Simulation summary

Crystal	Space group	Functional	Result
LaMnTiGe2	I-4m2	MACE-MPA-0 (machine-learned potential)	cell volume V 198.4 Å³; number of atoms in the cell 10
monoclinic Ge$_{3}$Si$_{5}$Zr$_{4}$	Cm	SevenNet-l3i5 (machine-learned potential)	cell volume V 419.5 Å³; number of formula units Z 2
orthorhombic HgMg$_{3}$Se$_{4}$	Amm2	SevenNet-0+D3(BJ) (machine-learned potential)	cell volume V 427.7 Å³; number of formula units Z 2
tetragonal Cl$_{4}$Cs$_{2}$I$_{2}$Sn	I4/mmm	PBEsol+D3(BJ)-ATM	cell volume V (Z = 2) 583.6 Å³; volume per atom 32.42 Å³
L12 Ni$_{3}$Ti	Pm$\bar{3}$m	r²SCAN	cell volume V (4 atoms) 45.68 Å³
monoclinic CaGe$_{4}$In$_{3}$	P2$_{1}$/m	r²SCAN	cell volume V (Z = 2) 416.5 Å³
tetragonal Mg$_{2}$Se$_{4}$Si	I$\bar{4}$2m	SevenNet-0 (machine-learned potential)	cell volume V (Z = 2) 385.4 Å³
orthorhombic platinum silicide	Pnma	PET-OMat-S (machine-learned potential)	cell volume V (Z = 4) 122.5 Å³; volume per atom 15.31 Å³
monoclinic CaCoN$_{2}$Sr	C2/m	r²SCAN	cell volume V (Z = 4) 342.0 Å³
orthorhombic Bi$_{2}$K$_{2}$Pb	Ibam	rev-vdW-DF2	cell volume V (20 atoms) 887.6 Å³
cubic AlBiO$_{6}$Pb$_{2}$	Fm$\bar{3}$m	r²SCAN	cell volume V (40 atoms) 511.8 Å³
cubic actinium nitride	Fm$\bar{3}$m	r²SCAN	cell volume V 169.4 Å³; number of atoms in the cell 8
LuY2O3Cl3	Pmmn	r2SCAN+D4	cell volume V 325.4 Å³; number of formula units Z 2
GaInBN3	Cmcm	rev-vdW-DF2	cell volume V (24 atoms) 278.8 Å³
tetragonal As$_{2}$Ga$_{4}$SnTe	I$\bar{4}$2m	r2SCAN+rVV10	cell volume V (Z = 2) 414.4 Å³
CuInGeS4	I-4	r²SCAN	cell volume V (14 atoms) 313.5 Å³